Within r2SCAN, Pt2HgPo3 (#164) is found to have an unscreened plasma frequency ωp from the r²SCAN functional of 2.44 eV, a ρ(300 K) for 8 nm × 8 nm wire from r2SCAN of 125.3 uOhm cm, a phonon-limited resistivity at 77 K from the Ziman formula (r2SCAN) of 15.59 uOhm cm, an electron transport lifetime τtr at 300 K (Drude model, r2SCAN) of 12.0 fs, a phonon-limited (1/ρ)(dρ/dT) at T = 300 K from r2SCAN of 0.340 % per K and a resistivity anisotropy ρ_max/ρ_min of 1.01.